Simulation summary

At the r²SCAN+rVV10 level, rhombohedral Pd₂₀Te₇(11-20) covered by fluorite-type NiSi₂(111) shows a work per unit area to separate the interface into two free surfaces of 2.70 J/m^2, a shortest distance across the interface of 2.35 Å and a V_CPD of -0.15 eV.